First-principles data

We ran hybrid DFT (HSE06) on $\mathrm{C_{O}}$ in Y$_{3}$O$_{4}$Br [Cmcm, No. 63] (Wyckoff position 8f (0, 0.27, 0.09)) (remark: further charges may be stable) and found that its transition level above valence band (+4/+3) is 1.16 eV, its transition level below conduction band (+4/+3) is 4.61 eV, its transition level above valence band (+3/+2) is 1.95 eV, its transition level below conduction band (+3/+2) is 3.82 eV, its transition level above valence band (+2/+1) is 2.54 eV and its transition level below conduction band (+2/+1) is 3.23 eV.
We ran EAM (force field) on Ta$_{2}$AlCo$_{5}$ [C222, No. 21] (+2.4% [100] uniaxial strain, lateral dimensions fixed) (remark: without LO-TO splitting) and found that its highest zone-center phonon is 329 cm⁻¹.
When HTT La$_{2}$NiO$_{4}$ is calculated with r2SCAN+U, the elastic constant (C11) is 293 GPa, the elastic constant (C12) is 62.9 GPa, the elastic constant (C13) is 110 GPa, the elastic constant (C33) is 289 GPa, the elastic constant (C44) is 74.3 GPa and the elastic constant (C66) is 56.5 GPa.
We ran DFT (r2SCAN) on Zr$_{4}$Pt [I4/mmm, No. 139] and found that its states at the Fermi level is 0.96 per eV per atom.
When the marcasite-type CuSe$_{2}$(010)/triclinic In$_{4}$Sn$_{3}$O$_{12}$(001) interface is calculated with r2SCAN+rVV10 with HSE06 band edges (remark: this method failed a lab check: a barrier's change between two metals on one substrate), the electron barrier is -0.04 eV and the hole barrier is 2.82 eV.
When KCaBeCl$_{5}$ [C2/c, No. 15] is calculated with r2SCAN+rVV10, the energy above hull is 34 meV/atom, the cohesive energy is 3.96 eV/atom and the density is 2.09 g/cm³.
When Ti$_{2}$FeNi$_{9}$ [P4/mmm, No. 123] is calculated with r2SCAN + SOC, the orbital moments (spins along c, Ti) is -0.002 μB and the orbital moments (spins along a, Ti) is -0.002 μB.
We ran r2SCAN+rVV10 on La2OI3 [C2/m] and found that its exfoliation energy is 14.3 meV/Å², its exfoliation energy is 54 meV/atom and its layer ionisation energy is 4.21 eV.
We ran r2SCAN+rVV10 with HSE06 band edges on $\mathrm{Li_{Hg}}$ in HgZn$_{2}$Te$_{3}$ [Cc, No. 9] and found that its transition level above valence band (0/-1) is 0.03 eV and its transition level below conduction band (0/-1) is 1.41 eV.
We ran hybrid DFT (HSE06) on Tl$_{2}$Cu$_{2}$Hf$_{3}$Se$_{8}$ [C2/m, No. 12] and found that its theoretical band gap is 1.29 eV.
When $\mathrm{Zn_{Cu}}$ (5-fold site) in CaCu$_{2}$As$_{2}$ [Cmme, No. 67] (substitution level 1/12) is calculated with r2SCAN+rVV10, the density of states within about 0.4 eV of the Fermi level is 0.258 states/eV per atom.
When the (110) surface of MgCdS2 [I-42d] is calculated with DFT (r2SCAN), the surface ionization energy is 6.61 eV.
When Zr$_{7}$As$_{2}$P$_{2}$ [Imm2, No. 44] is calculated with DFT (r2SCAN), the electrons per atom (filled shells, P 3p) is 3.7 and the band centre from the Fermi level (filled shells, P 3p) is -4.04 eV.
When Ag2SnSe3 [Imm2] is calculated with r2SCAN + SOC (remark: The undoped crystal's own electrons and holes change the coefficient by 10 μV/K or more up to 10²⁰ per cm³ at 300 K, up to 10²⁰ at 600 K and up to 10²⁰ at 900 K, and the second set's often at heavier doping and lower temperature too. Those values, of which some even have their sign reversed, hang on the overlap, and on giving electrons and holes the same relaxation time. r2SCAN can close a real gap), the undoped conductivity over relaxation time (300 K) is 2.8 ×10¹⁸ per Ω m s, the undoped conductivity over relaxation time (600 K) is 5.6 ×10¹⁸ per Ω m s and the undoped conductivity over relaxation time (900 K) is 9.4 ×10¹⁸ per Ω m s.
We ran DFT (r2SCAN) on RhPd2Cu [R3m] and found that its site moments (Rh) is 1.01 μB and its site moments (Cu) is 0.04 μB.
When Fe$_{2}$P$_{2}$O$_{7}$ (ferrous pyrophosphate) [P$\bar{1}$, No. 2] is calculated with r2SCAN+U shifted to the HSE06 gap, the refractive index at 589 nm (at 34° from a) is 1.73, the refractive index at 589 nm (at 38° from c) is 1.75 and the refractive index at 589 nm (at 25° from b) is 1.76.
When LaPdSi2 [Cmcm] is calculated with DFT (r2SCAN), the electrons per atom (filled shells, La 5d) is 2.2, the band centre from the Fermi level (filled shells, La 5d) is -2.54 eV, the electrons per atom (filled shells, La 4f) is 0.2, the band centre from the Fermi level (filled shells, La 4f) is -1.84 eV, the electrons per atom (filled shells, Pd 4d) is 9.2 and the band centre from the Fermi level (filled shells, Pd 4d) is -4.26 eV.
We ran r2SCAN with HSE06 band edges on $\mathrm{O_{i}}$ in SrGa$_{2}$O$_{4}$ (strontium gallate) [P2$_{1}$/c, No. 14] (in the growth environment that most promotes this defect) and found that its formation energy with Fermi level at valence band top (charge +2) is 0.94 eV, its formation energy with Fermi level at valence band top (charge +1) is 0.89 eV, its formation energy with Fermi level at valence band top (charge 0) is 2.30 eV, its formation energy with Fermi level at valence band top (charge -1) is 5.29 eV and its formation energy with Fermi level at valence band top (charge -2) is 8.34 eV.
When Mg on Sr's site in Sr3Mg2Cu2As4 [P-3m1] (site 2c at 0 0 0.27, in the growth that favours it most) is calculated with r2SCAN with HSE06 band edges, the formation energy with Fermi level at valence band top (charge 0) is 1.08 eV.
We ran DFT (r2SCAN) on LaAuGa$_{2}$Al [Imm2, No. 44] and found that its mean Bader charge (La) is 1.51 e, its mean Bader charge (Au) is -2.03 e, its mean Bader charge (Ga) is -0.37 e and its mean Bader charge (Al) is 1.26 e.
When C$_{7}$H$_{3}$ClN$_{2}$O$_{2}$ [P$\bar{1}$, No. 2] (biaxially strained by +1.5% in the (001) plane) is calculated with r2SCAN+rVV10, the theoretical band gap is 2.81 eV.
We ran hybrid DFT (HSE06) on Te on Zn's site in Zn3Te2Se [Cc] (site 4a at 0.03 0.42 0.02) and found that its transition level above valence band (+2/+1) is 0.24 eV, its transition level below conduction band (+2/+1) is 1.99 eV, its transition level above valence band (+1/0) is 0.69 eV, its transition level below conduction band (+1/0) is 1.54 eV, its transition level above valence band (0/-1) is 1.48 eV and its transition level below conduction band (0/-1) is 0.74 eV.
When NdNiAl [P$\bar{6}$2m, No. 189] is calculated with DFT (r2SCAN), the shear modulus is 37 GPa and the Young's modulus is 98 GPa.
We ran r2SCAN+U on Fe$_{3}$Cr$_{2}$Ti(PO$_{4}$)$_{6}$ [P1, No. 1] and found that its elastic constant (C24) is -21.3 GPa, its elastic constant (C25) is 5.7 GPa, its elastic constant (C26) is -23.4 GPa, its elastic constant (C34) is -12.5 GPa, its elastic constant (C35) is -18.5 GPa and its elastic constant (C36) is -1.5 GPa.